Computed values

formula & space group & system & method & remark & result \\
\hline
MgNb3S6 & P6_322, no. 182 & - & r2SCAN & - & electron phonon coupling lambda 0.44; three lowest branches share of lambda 2 %; superconducting temperature 0.86 K; superconducting temperature anisotropic 1.0 K; superconducting temperature by McMillan's formula 0.97 K; superconducting temperature by Allen and Dynes formula 0.99 K \\
GdLu3S6 & P2_1/m, no. 11 & - & r2SCAN & - & hole mass (at 3° from [10−1]) 0.31 m_e; hole mass (along b) 1.5 m_e; hole mass (at 4° from [101]) 1.8 m_e \\
Ca3La2Ag3TiF18 & P1, no. 1 & - & r2SCAN & - & density 5.24 g/cm³; energy above competing phases 107 meV/atom; cohesive energy 5.12 eV/atom \\
MgGeAs2 & I-42d & - & M06-2X & - & onset of strong absorption (10 per μm) 4.461 eV; reflectance at 589 nm 21.09 %; refractive index at 589 nm 2.698; extinction coefficient at 589 nm 0.000; refractive index at 193 nm 3.304; extinction coefficient at 193 nm 1.858 \\
NaLiHfO3 & C2/c & - & r2SCAN & - & formation energy -2.9 eV per atom \\
ordered In1.5Ga0.5O3 & R-3, no. 148 & substitutional N on the O site (N_O), Wyck. 18f, x/a = 0.02, y/b = 0.2, z/c = 0.4 & HSE06 & further charges may be stable & transition level above valence band (+3/0) 1.36 eV; transition level below conduction band (+3/0) 1.63 eV; transition level above valence band (0/-1) 1.93 eV; transition level below conduction band (0/-1) 1.06 eV \\
YbYCl6 & C2, no. 5 & - & r2SCAN+rVV10 & - & sizes of spin moments (with spin-orbit coupling, Yb) 0.80 μB \\
quartz-type germanium dioxide & - & substitutional Y on the Ge site (Y_Ge) & HSE06 & Y_Ge can rearrange into a lower defect; the host may rearrange around Y_Ge(+2); a lower state of Y_Ge(+2) may be missing; another spin is within 0.1 eV & net spin moment (charge +2) 1 μB \\